DFT results

crystal  space group  theory  result
ScAgAu2Al2  P-3m1, no. 164  r²SCAN  energy above hull 39 meV/atom; cohesive energy 4.03 eV/atom; states at Fermi level 0.43 per eV per atom; unenhanced Sommerfeld coefficient 6.12 mJ/(mol K²); density 9.58 g/cm³; formation energy with spin-orbit coupling -0.567 eV/atom
cadmium tetraphosphide (CdP4)  P21/c, no. 14  r²SCAN  isochoric heat capacity (50 K) 28.5 J/(mol K); isochoric heat capacity (100 K) 56.5 J/(mol K); isochoric heat capacity (200 K) 92.0 J/(mol K); isochoric heat capacity (298 K) 107.0 J/(mol K); isochoric heat capacity (600 K) 120.0 J/(mol K); isochoric heat capacity (1000 K) 123.0 J/(mol K)
Ag3Mn2Cl8  C2/m  r2SCAN+U+rVV10  energy above hull 41 meV/atom; states at Fermi level 0.38 per eV per atom; unenhanced Sommerfeld coefficient 11.6 mJ/(mol K²); density 4.04 g/cm³
TiFe6Ga  P4/mmm, no. 123  r²SCAN  energy above hull 67 meV/atom; cohesive energy 4.52 eV/atom; states at Fermi level 0.43 per eV per atom; unenhanced Sommerfeld coefficient 8.16 mJ/(mol K²); density 7.60 g/cm³